Calculated properties

When tetragonal InBa2O3F (space group P4/nmm) ((001)-plane biaxial strain: -2%) is calculated with PBEsol, the volume is 16.7 Å³/atom. When monoclinic scandium nickel silicide (Sc3Ni7Si4) (space group C2/m) is calculated with r2SCAN, the volume is 13.2 Å³/atom.